Calculated properties

H1 O4 Rb1 Se1 (P212121) / r²SCAN / heat capacity at constant volume (50 K) 44.1 J/(mol K) / heat capacity at constant volume (100 K) 70.0 J/(mol K) / heat capacity at constant volume (200 K) 99.4 J/(mol K) / heat capacity at constant volume (298 K) 118.3 J/(mol K) / heat capacity at constant volume (600 K) 147.7 J/(mol K) / heat capacity at constant volume (1000 K) 161.0 J/(mol K)
zinc rhodium fluoride (ZnRhF6) (R-3) / r²SCAN / heat capacity at constant volume (50 K) 31.2 J/(mol K) / heat capacity at constant volume (100 K) 81.6 J/(mol K) / heat capacity at constant volume (200 K) 140.8 J/(mol K) / heat capacity at constant volume (298 K) 166.4 J/(mol K) / heat capacity at constant volume (600 K) 189.6 J/(mol K) / heat capacity at constant volume (1000 K) 196.0 J/(mol K)